DFT results

When GaMg5Ca6 in Immm is calculated with r2SCAN, the modulus of rigidity (G) is 17.1 GPa, the Young's modulus is 42.6 GPa, the Poisson's ratio (μ) is 0.25, the D_calc is 2.00 g/cm³, the bulk modulus −V(∂P/∂V) is 28.4 GPa and the universal anisotropy factor AU is 3.0.
When zinc sulfide in P3m1 is calculated with r2SCAN, the modulus of rigidity (G) is 35.7 GPa, the Young's modulus is 92.9 GPa, the Poisson's ratio (μ) is 0.30, the D_calc is 4.13 g/cm³, the bulk modulus −V(∂P/∂V) is 78.5 GPa and the universal anisotropy factor AU is 0.57. Measurements on ZnS (F-43m) find a Poisson's ratio of 0.28 (Cleartran grade). Measurements on ZnS (cubic, F-43m) find a shear modulus of 31.5 GPa. Measurements on ZnS (phase not stated) find a Young's modulus of 74.5 GPa (CVD) and a bulk modulus of 77.1 GPa. Measurements on ZnS (wurtzite, P63mc) find a density of 4.0859 g/cm³ (298 K, X-ray diffraction).
When Cr5S8 in C2/m is calculated with r2SCAN, with independent particles, the 193 nm k value of the film is 1.63 and the index of refraction of the film at 193 nm is 1.44.
When SrBa4Te5 in R-3m is calculated with rev-vdW-DF2, the min. optical phonon freq. at Γ (imag. as negative) is 37.51 1/cm.
When the (100) surface of HfRhPtIn in I-4m2 (8.4 Å film) is calculated with r2SCAN, the electron work function is 4.31 eV.
When CB electrons in B2 OsTi is calculated with r2SCAN + SOC (remark: The undoped crystal's own electrons and holes change the coefficient by 10 μV/K or more up to 10²¹ per cm³ at 300 K, up to 10²¹ at 600 K and up to 10²¹ at 900 K, and the second set's often at heavier doping and lower temperature too. Those values, of which some even have their sign reversed, hang on the overlap, and on giving electrons and holes the same relaxation time. HSE06 gives these bands no gap), the Seebeck coefficient (1e+18 cm⁻³ doping, 300 K) is 3 uV/K, the Seebeck coefficient (1e+19 cm⁻³ doping, 300 K) is 3 uV/K, the Seebeck coefficient (1e+20 cm⁻³ doping, 300 K) is 3 uV/K and the Seebeck coefficient (1e+21 cm⁻³ doping, 300 K) is 2 uV/K.
We ran r2SCAN on BiGaPt2Zr2 in I-42d ((110) biaxial strain, ε = -1%) and found that its average volume per atom is 21.1 A^3/atom.
We ran r2SCAN and r2SCAN+rVV10 on C6H4MoN6O8Zn2 in I-42m (remark: signs depend on the cell's orientation) and found that its r63 Pockels coefficient is 0.55 pm/V and its r41 Pockels coefficient is 0.21 pm/V.